DFT results

CsH2PO3S in Cm was studied in MS0, where its calculated band gap equals 5.35 eV. BaSc$_2$P$_4$O$_{14}$ in P$\bar{1}$ (at 600 K) was studied in DFT-r2SCAN, where its lattice thermal conductivity equals 1.5 W/(m K), its isotopically pure lattice thermal conductivity equals 1.5 W/(m K), its lattice thermal conductivity in 100 nm grains equals 1.4 W/(m K), its lattice thermal diffusivity equals 0.61 mm²/s, its isochoric heat capacity equals 2.46 MJ/(m³ K) and its heat capacity weighted anharmonic linewidth percent of frequency equals 4.0. Ag$_2$AuNi$_5$ in Fmm2 was studied in MACE-MPA-0 (machine-learned potential), where its shear modulus (Hill average) equals 43.27 GPa, its Young's modulus (Hill average) equals 117.5 GPa, its highest zone-centre vibration of the computed cell equals 240.3 cm⁻¹, its energy of mixing from Au3Ag and Ni3Ag in the Pmm2 structure equals 15.16 meV/atom, its Poisson's ratio (Hill average) equals 0.358 and its longitudinal speed of sound in a polycrystal equals 4.254 km/s. Within DFT-r2SCAN, strontium monoxide in Pm$\bar{3}$m is found to have a strongest infrared line of 127 cm-1, a strongest infrared line's intensity of 1425 km/mol, a total infrared intensity of 1425 km/mol and a highest polar longitudinal frequency of 461 cm-1. Experimentally, SrO (cubic, Fm-3m) has a zone-centre LO phonon of 487 cm⁻¹. Within r2SCAN+U, NiLiSi$_2$O$_6$ pyroxene in P2$_1$/c is found to have a largest atomic moment of 1.11 μB, a magnetisation of 0.12 T and a lead of parallel spins over the best other order of 4 meV per magnetic atom. Within DFT-r2SCAN, GaLa$_2$Ge$_2$ in C2/m is found to have an energy of formation of -0.88 eV per atom. Within DFT-HSE06, Rb2Np2TiS6 in C2/m is found to have a calculated band gap of 0.42 eV. Within SevenNet-0 (machine-learned potential), NbSTe in F-43m (on the lattice of PtSTe) is found to have a bulk modulus of 40 GPa. Within DFT-r2SCAN, ZnNdSbO in P4/nmm is found to have an electron Frohlich coupling of 0.603, an electron polaron binding of 19 meV, an electron polaron mass of 0.21 m_e and a mean longitudinal polar phonon of 31 meV. GaPt$_4$Mg$_5$ in P4/mmm was studied in DFT-r2SCAN, where its resistivity times mean free path along worst axis equals 13.6 ×10⁻¹⁶ Ω m². niobium(II) oxide in Pm$\bar{3}$m (-0.5% uniaxial strain along [111]) was studied in DFT-PBEsol, where its density of states within about 0.2 eV of the Fermi level equals 0.373 states/eV per atom, its energy relative to the unstrained cell equals 0.281 meV/atom and its uniaxial stress, positive in tension equals -1.537 GPa. Al$_2$K$_2$Sb$_3$ in P2$_1$/c was studied in r2SCAN + SOC, where its valence spin splitting equals 0.00 meV, its valence spin splitting coefficient α equals 0.00 eV Å, its conduction spin splitting equals 0.00 meV and its conduction spin splitting coefficient α equals 0.00 eV Å. Within r2SCAN+U, a (310)-oriented VHfO$_4$ surface in I4$_1$md (O-terminated, with O and HfV beneath, from the bulk band edges) is found to have a surface electron affinity of 5.06 eV. SnZrSe$_4$ in Imm2 was studied in rev-vdW-DF2, where its energy of formation equals -0.85 eV per atom. Al2In2PAsSb2 in Fmm2 (-1% uniaxial strain along [100]) was studied in DFT-HSE06, where its lattice constant a equals 8.427 Å, its lattice constant b equals 8.627 Å, its lattice constant c equals 12.22 Å, its density equals 4.732 g/cm³, its mean distance to the nearest neighbour equals 2.531 Å and its shortest distance from P to its first shell of neighbours equals 2.424 Å. CuCsSe$_4$ in P2$_1$2$_1$2$_1$ was studied in DFT-HSE06, where its calculated band gap equals 2.00 eV. monoclinic MoO$_2$(100) covered by hexagonal WN(0001) was studied in r2SCAN+rVV10, where its work of separation equals 3.29 J/m², its shortest distance across equals 1.95 Å and its contact potential equals 0.98 eV. Within DFT-r2SCAN, Cu$_6$PtPdCd$_4$ in R$\bar{3}$m is found to have a volume of 15.2 Å³ per atom. Within DFT-HSE06, In$_2$Cs$_2$As$_2$O$_7$ in Imm2 is found to have a calculated band gap of 4.02 eV. SrIr4B4 in P42/n was studied in DFT-r2SCAN, where its bulk modulus equals 230 GPa. AgY$_4$C$_2$ in Cmcm was studied in DFT-r2SCAN, where its electrons per atom (filled shells, Y 4d) equals 1.9, its electrons per atom (filled shells, Ag 4d) equals 9.7, its band centre from the Fermi level (filled shells, Ag 4d) equals -5.30 eV, its electrons per atom (filled shells, C 2p) equals 3.4 and its band centre from the Fermi level (filled shells, C 2p) equals -1.53 eV. A selenium vacancy defect in AlInAg$_2$Se$_4$ in I$\bar{4}$ was studied in r2SCAN+rVV10 with HSE06 band edges, where its transition level above valence band (+2/0) equals 0.40 eV, its transition level below conduction band (+2/0) equals 1.21 eV, its transition level above valence band (0/-1) equals 1.50 eV and its transition level below conduction band (0/-1) equals 0.11 eV. Within DFT-r2SCAN, pentaniobium trisilicide in I4/mcm is found to have a mean phonon frequency (Nb) of 192 cm-1 and a mean phonon frequency (Si) of 355 cm-1. Cu$_2$Ba$_2$Se$_2$S in C2/m was studied in r2SCAN + SOC, where its valence split off energy equals 0.13 eV, its valence spin splitting equals 0.00 meV, its valence spin splitting coefficient α equals 0.00 eV Å, its conduction spin splitting equals 0.00 meV and its conduction spin splitting coefficient α equals 0.00 eV Å.